crystal & space group & theory & result \\
\hline
Cu2ZnIn2S5 & C2221 & r²SCAN & unit cell volume 833.6 Å³; number of formula units Z 4; volume per atom 20.84 Å³ \\
rhombohedral Cs$_4$AgSb$_2$Cl$_{12}$ & R$\bar{3}$m & r²SCAN+rVV10 & unit cell volume (hexagonal axes, Z = 3) 1724 Å³ \\
monoclinic Ba$_2$Cu$_2$PuS$_5$ & C2/m & r²SCAN & volume of the unit cell 466.0 Å³; number of atoms in the cell 20 \\
NaNO2 & Imm2 & r²SCAN0 & cell volume V 102.1 Å³; number of formula units Z 2 \\
orthorhombic TaWMo & Cmmm & EAM (force field) & unit cell volume (Z = 4) 196.8 Å³; volume per atom 16.40 Å³ \\
tetragonal B$_2$AsSb & P$\bar{4}$m2 & WC & conventional cell volume (4 atoms) 64.27 Å³ \\
tetragonal Bi$_2$ZrO$_4$Se & P4/mmm & r²SCAN & unit cell volume 124.0 Å³; number of formula units Z 1; volume per atom 15.50 Å³ \\
rhombohedral Mg$_3$AsP & R$\bar{3}$ & HSE06+D3 & unit cell volume (hexagonal axes, Z = 6) 609.9 Å³ \\
monoclinic InBiS & C2/m & HSE06+D3 & unit cell volume (12 atoms) 373.2 Å³; volume per atom 31.10 Å³ \\
orthorhombic WSi$_3$C$_4$ & Amm2 & r²SCAN & volume of the conventional unit cell 177.9 Å³; number of formula units Z 2; volume per atom 11.12 Å³ \\
rhombohedral ZnB₉N & R-3m, rhombohedral & r²SCAN & volume of the conventional unit cell (hexagonal axes, Z = 6) 514.8 Å³; volume per atom 7.800 Å³ \\
orthorhombic Y$_2$IrPdAl$_4$ & Amm2 & r²SCAN & volume of the unit cell 304.8 Å³; number of formula units Z 2 \\